Calculated properties

We ran HSE06+BSE on Ga1 O4 V1 [Cmcm] (on the lattice of AlVO4) and found that its E_b (lowest direct exciton) is 1.379 eV, its first bright exciton energy E_X is 3.642 eV and its 589 nm refractive index with excitonic contributions included is 2.096.
When amorphous (In₂O₃)₀.₆₁₇(Al₂O₃)₀.₁₅(Ga₂O₃)₀.₁₀₃(SnO₂)₀.₁₃₁ is calculated with r2SCAN+rVV10 (remark: a learned potential made the glass), the harmonic vibrational heat capacity per unit mass at 500 K is 0.470 J/g·K and the harmonic vibrational heat capacity per unit mass at 600 K is 0.485 J/g·K.
When Al2 As4 Ga1 Tl1 [I-42m] (wavelength: 630, thickness: 600, diameter: 10, bias: 0.5, gap: HSE06, bands: semilocal) is calculated with a photodiode's simulation (drift-diffusion, with HSE06's gap and AMSET on r2SCAN's bands), the photodiode cut-off frequency is 71.93 GHz, the QE (λ = 630 nm) is 99 %, the bandwidth-efficiency product (BEP) is 71.02 GHz and the J_sat is 10048.5 A/cm².
We ran r2SCAN+rVV10 on N1 Se1 Ta1 [R-3m] and found that its hull distance is 0.0 meV atom⁻¹, its cohesion energy is 6.44 eV atom⁻¹, its theoretical density is 9.18 g/cc and its E_form (SOC) is -1.159 eV atom⁻¹.
When DyFe6Ge6 [Cmcm] is calculated with r2SCAN meta-GGA, the distance between the nearest iron and germanium atoms is 2.48 Å, the nearest-neighbour spacing d(Ge–Ge) is 2.51 Å and the distance between the nearest dysprosium and germanium atoms is 2.83 Å.
We ran HSE06 hybrid DFT on N on O's site in Zn2OS [I-42d] and found that its acceptor ionization energy (1−/0) is 0.85 eV and its (1−/0) charge transition level below the CBM is 1.71 eV.
When Cu5 P3 Sr1 [Cmcm] is calculated with r2SCAN meta-GGA, the unscreened free-carrier plasma energy ħω_p is 3.45 eV, the smallest eigenvalue of the unscreened plasma frequency tensor is 2.24 eV, the lowest bulk plasmon energy is 16.15 eV, the α_s (opaque sample) is 53 %, the daylight transmission at 10 nm thickness is 38 % and the hyperbolic bandwidth is 0.00 eV.
When p-type carriers in Al1 Ge1 P1 [P3m1] is calculated with HSE06 + spin-orbit coupling, the S at carrier concentration 1e+18 cm⁻³ and T = 600 K is 504 μV/K, the S at carrier concentration 1e+19 cm⁻³ and T = 600 K is 310 μV/K, the S at carrier concentration 1e+20 cm⁻³ and T = 600 K is 146 μV/K and the S at carrier concentration 1e+21 cm⁻³ and T = 600 K is 41 μV/K.